Simulation summary

Q: What does SevenNet-0 (machine-learned potential) give for Cs2UO4 (No. 139)?
A: The volume of the conventional unit cell (Z = 2) is 299.0 Å³.

Q: What does GGA-PBEsol give for Co2NiCu2 (C2/m)?
A: The volume of the conventional unit cell is 107.7 Å³ and the number of atoms in the cell is 10.

Task: estimate the r²SCAN result for MgBe8C3N2 (I-4m2).
Answer: volume of the conventional unit cell 207.5 Å³ and number of atoms in the cell 28

Task: estimate the r²SCAN result for KBe4P3 (R-3m).
Answer: volume of the conventional unit cell (hexagonal axes) 375.8 Å³, number of formula units Z 3 and volume per atom 15.66 Å³

Q: What does r2SCAN+U give for LiCrSi2O6 (No. 15)?
A: The volume of the conventional unit cell (Z = 4) is 408.4 Å³.

Q: What does PET-OMat-S (machine-learned potential) give for K2S (No. 225)?
A: The volume of the conventional unit cell is 416.8 Å³ and the number of formula units Z is 4.

Q: What does HSE give for Sr2Cu6Sn (No. 12)?
A: The volume of the conventional unit cell is 346.2 Å³ and the number of atoms in the cell is 18.

Q: What does MACE-MPA-0 (machine-learned potential) give for Li4Hf2SiGeO10 (No. 115)?
A: The volume of the conventional unit cell is 204.5 Å³ and the number of atoms in the cell is 18.

Task: estimate the MACE-MPA-0 (machine-learned potential) result for TaNb2Co2Mo (No. 65).
Answer: volume of the conventional unit cell 182.7 Å³, number of formula units Z 2 and volume per atom 15.23 Å³

Q: What does r2SCAN+rVV10 give for AlAgMo2O8 (No. 164)?
A: The volume of the conventional unit cell (12 atoms) is 166.0 Å³.

Q: What does vdW-DF-cx give for Ba2GaSe4 (No. 14)?
A: The volume of the conventional unit cell (Z = 8) is 1665 Å³.

Task: estimate the GGA-PBEsol result for ScAuSi (No. 187).
Answer: volume of the conventional unit cell 103.5 Å³, number of atoms in the cell 6 and volume per atom 17.25 Å³

Q: What does r²SCAN give for VCoSi (No. 166)?
A: The volume of the conventional unit cell (hexagonal axes) is 239.4 Å³, the number of atoms in the cell is 18 and the volume per atom is 13.30 Å³.

Task: estimate the r²SCAN result for Rh2Si (Pnma).
Answer: volume of the conventional unit cell 157.8 Å³, number of atoms in the cell 12 and volume per atom 13.15 Å³

Task: estimate the GGA-PBE result for HfMoN2 (No. 123).
Answer: volume of the conventional unit cell (4 atoms) 43.78 Å³

Task: estimate the GGA-PBE result for LaAgO2 (No. 194).
Answer: volume of the conventional unit cell 157.6 Å³, number of atoms in the cell 8 and volume per atom 19.69 Å³

Task: estimate the r2SCAN+rVV10 result for KAuO2 (Cmcm).
Answer: volume of the conventional unit cell (32 atoms) 523.2 Å³

Task: estimate the r²SCAN result for Cu3Zn2AsO6 (R-3c).
Answer: volume of the conventional unit cell (hexagonal axes, 72 atoms) 802.8 Å³ and volume per atom 11.15 Å³

Task: estimate the r²SCAN result for Li2Sc2TiGa2H4 (I4/mmm).
Answer: volume of the conventional unit cell 266.0 Å³, number of atoms in the cell 22 and volume per atom 12.09 Å³

Task: estimate the PET-OMat-S+D3(BJ) (machine-learned potential) result for LiLaTe2 (R-3m).
Answer: volume of the conventional unit cell (hexagonal axes, Z = 3) 358.4 Å³

Q: What does r²SCAN give for Zn2Si2Bi3Sb (No. 5)?
A: The volume of the conventional unit cell is 476.2 Å³ and the number of atoms in the cell is 16.

Q: What does SevenNet-0+D3(BJ) (machine-learned potential) give for CuAgBiO3 (No. 7)?
A: The volume of the conventional unit cell (Z = 4) is 347.3 Å³.

Task: estimate the RPBE result for half-Heusler YPtSb.
Answer: volume of the conventional unit cell 296.6 Å³ and number of atoms in the cell 12

Q: What does rVV10 give for graphite (C) (No. 194)?
A: The volume of the conventional unit cell (4 atoms) is 35.74 Å³.